{"formula": "Gd2SnS2I4", "sg": "P-3m1, No. 164", "xc": "r2SCAN+rVV10", "quadrupole splitting of ¹¹⁹Sn [mm/s]": 0.06}